PBEsol+DMFT run on ZrPdPt7 (space group Fmm2, orthorhombic) finished: Sommerfeld parameter γ = 20.250 mJ/(mol K²)
DFT-r2SCAN run on Sc2Au8Al (space group Immm) finished: distance to the convex hull = 46 meV atom⁻¹, E_coh per atom = 4.10 eV/atom, DOS at the Fermi level = 0.28 per eV per atom, band value of the electronic specific heat coefficient = 7.3 mJ/(mol K²), density = 14.19 g cm⁻³, formation energy per atom including spin-orbit coupling = -0.564 eV/atom
PBEsol+DMFT run on V5Ru4Pt (space group P4/mmm, tetragonal) finished: Sommerfeld parameter γ = 72.08 mJ/(mol K²)
r2SCAN+rVV10 run on CsCd4Sb3 (space group P4/mmm, tetragonal) finished: distance to the convex hull = 1 meV atom⁻¹, E_coh per atom = 2.09 eV/atom, DOS at the Fermi level = 0.07 per eV per atom, band value of the electronic specific heat coefficient = 1.36 mJ/(mol K²), density = 6.20 g cm⁻³, formation energy per atom including spin-orbit coupling = -0.277 eV/atom
DFT-r2SCAN run on Ca4CuGa (space group I422, tetragonal) finished: distance to the convex hull = 87 meV atom⁻¹, E_coh per atom = 2.68 eV/atom, DOS at the Fermi level = 0.83 per eV per atom, band value of the electronic specific heat coefficient = 11.76 mJ/(mol K²), density = 2.73 g cm⁻³
PBEsol+DMFT run on TaW2Ru (space group F-43m, cubic) finished: Sommerfeld parameter γ = 6.984 mJ/(mol K²)
DFT-r2SCAN run on Fe75Co5B10P10 amorphous alloy (at.%) (remark: a learned potential made the glass) finished: phonon entropy at 300 K = 3.20 k_B per atom, E_ZPE = 44.2 meV atom⁻¹
r2SCAN+rVV10 run on YbAgSe2 (space group P2_12_12_1, orthorhombic) finished: distance to the convex hull = 21 meV atom⁻¹, E_coh per atom = 3.94 eV/atom, DOS at the Fermi level = 0.62 per eV per atom, band value of the electronic specific heat coefficient = 5.88 mJ/(mol K²), density = 7.62 g cm⁻³, formation energy per atom including spin-orbit coupling = -1.255 eV/atom; vs expt.: density = 7.64 g/cm³ (orthorhombic, AgErSe2 type, X-ray density)
harmonic phonons (r2SCAN+U, with PBEsol+U's Born charges) run on Sr2Co(BO3)2 (space group C2/m) finished: upper limit over lower limit of the lowest-frequency gap in the r2SCAN+U phonon spectrum (set to 1 without a gap) = 1.41, zero-point vibrational energy (ZPVE) calculated with r2SCAN+U = 85.6 meV atom⁻¹, r2SCAN+U vibrational entropy S_vib at 298 K = 206 J/(mol K), phonon heat capacity at 298 K in the harmonic approximation (r2SCAN+U) = 189 J/(mol K)
r2SCAN+U run on Mg2CrWO6 (space group P1, triclinic) finished: heat capacity at 50 K and constant volume = 14 J/(mol K), heat capacity at 100 K and constant volume = 56 J/(mol K), heat capacity at 200 K and constant volume = 138 J/(mol K), heat capacity at 298 K and constant volume = 184 J/(mol K), heat capacity at 600 K and constant volume = 229 J/(mol K), heat capacity at 1000 K and constant volume = 242 J/(mol K)
DFT-r2SCAN run on Y6NiRh5 (space group Cmmm) finished: distance to the convex hull = 13 meV atom⁻¹, E_coh per atom = 5.49 eV/atom, DOS at the Fermi level = 0.50 per eV per atom, band value of the electronic specific heat coefficient = 14.2 mJ/(mol K²), density = 7.73 g cm⁻³
DFT-r2SCAN run on Ca4BiAsO (space group I4mm, tetragonal) finished: vib. entropy (50 K) = 26.6 J/(mol K), vib. entropy (100 K) = 82.6 J/(mol K), vib. entropy (200 K) = 173.6 J/(mol K), vib. entropy (298 K) = 235.9 J/(mol K), vib. entropy (600 K) = 352.8 J/(mol K), vib. entropy (1000 K) = 441.0 J/(mol K)
DFT-r2SCAN run on La4RhIrAu2 (space group P2/m) finished: distance to the convex hull = 38 meV atom⁻¹, E_coh per atom = 5.23 eV/atom, DOS at the Fermi level = 0.46 per eV per atom, band value of the electronic specific heat coefficient = 8.72 mJ/(mol K²), density = 9.28 g cm⁻³, formation energy per atom including spin-orbit coupling = -0.819 eV/atom
r2SCAN, harmonic, at constant volume run on Ba3La(BO3)3 (space group R-3, rhombohedral) finished: molar heat capacity at constant volume at 298 K (harmonic, r²SCAN) = 282 J/(mol K)
r2SCAN+rVV10 run on YScTe2 (space group P-3m1) finished: distance to the convex hull = 13 meV atom⁻¹, E_coh per atom = 4.85 eV/atom, DOS at the Fermi level = 0.64 per eV per atom, band value of the electronic specific heat coefficient = 6.04 mJ/(mol K²), density = 5.91 g cm⁻³, formation energy per atom including spin-orbit coupling = -1.448 eV/atom
DFT-r2SCAN run on InAlRuO6 (space group P-31c, trigonal) finished: heat capacity at 50 K and constant volume = 17.1 J/(mol K), heat capacity at 100 K and constant volume = 54.9 J/(mol K), heat capacity at 200 K and constant volume = 122.4 J/(mol K), heat capacity at 298 K and constant volume = 162.9 J/(mol K), heat capacity at 600 K and constant volume = 205.2 J/(mol K), heat capacity at 1000 K and constant volume = 216.9 J/(mol K)